TbNiBC (P4/nmm) by r2SCAN → reflectivity at 450 nm 46 %, reflectivity at 550 nm 49 %, reflectivity at 633 nm 49 %, reflectivity at 650 nm 49 %
WPd2Au (P4/mmm) by r2SCAN → reflectivity at 450 nm 56 %, reflectivity at 550 nm 52 %, reflectivity at 633 nm 61 %, reflectivity at 650 nm 63 %
Zr7Co2Au2 (Imm2) by r2SCAN → reflectivity at 450 nm 51 %, reflectivity at 550 nm 54 %, reflectivity at 633 nm 56 %, reflectivity at 650 nm 58 %
CaCu2Ga2 (I4/mmm) by r2SCAN → reflectivity at 450 nm 57 %, reflectivity at 550 nm 67 %, reflectivity at 633 nm 66 %, reflectivity at 650 nm 66 %
Pd3PtSb2 (Cmc21) by r2SCAN → reflectivity at 450 nm 53 %, reflectivity at 550 nm 56 %, reflectivity at 633 nm 59 %, reflectivity at 650 nm 60 %
Y3Pd2Al9 (Immm) by r2SCAN → reflectivity at 450 nm 56 %, reflectivity at 550 nm 59 %, reflectivity at 633 nm 58 %, reflectivity at 650 nm 58 %
Sr3AuAl3Ge2 (P-62m) by r2SCAN → reflectivity at 450 nm 53 %, reflectivity at 550 nm 61 %, reflectivity at 633 nm 56 %, reflectivity at 650 nm 55 %
Ta6Mo5Pd (Immm) by r2SCAN → reflectivity at 450 nm 55 %, reflectivity at 550 nm 60 %, reflectivity at 633 nm 62 %, reflectivity at 650 nm 62 %
ZrAgZn17 (R3m) by r2SCAN → reflectivity at 450 nm 67 %, reflectivity at 550 nm 65 %, reflectivity at 633 nm 63 %, reflectivity at 650 nm 64 %
PtAuZn6 (R-3m) by r2SCAN → reflectivity at 450 nm 61 %, reflectivity at 550 nm 66 %, reflectivity at 633 nm 66 %, reflectivity at 650 nm 67 %